Formula; Space group; Functional; Remark; Result
ordered Pb3Sn2Se2Te0.5S2.5; Pm; DFT (r2SCAN); doubtful; hole eff. mass (directional harmonic avg.) 0.248 m₀
InVO4; Cmcm; DFT (r2SCAN); -; "electron–LO-phonon coupling constant αe 4.19; polaron binding energy for electrons 290 meV; hole Fröhlich coupling constant 2.84; polaron binding energy for holes 186 meV; mean longitudinal optical phonon energy 63 meV"
WNiRhIr; I-4m2; DFT (r2SCAN); -; "intraband plasma frequency 4.80 eV; root-mean-square Fermi velocity 3.83 ×10⁵ m/s; bulk resistivity × electron mean free path 9.60 ×10⁻¹⁶ Ω m²; lowest Drude plasma frequency 4.57 eV; maximum plasma frequency 5.22 eV; resistivity × MFP along the best axis 7.46 ×10⁻¹⁶ Ω m²"
spiroffite-type Co2Te3O8; -; r²SCAN+U; -; "average QTAIM charge of Co 1.45 e; average QTAIM charge of Te 2.36 e; average QTAIM charge of O -1.25 e"